| compound | symmetry | method | remark | calculated band gap E<sub>g</sub> [eV] |
|---|---|---|---|---|
| DyAg2In | Fm-3m | r2SCAN | 4f levels left out | 0.00 |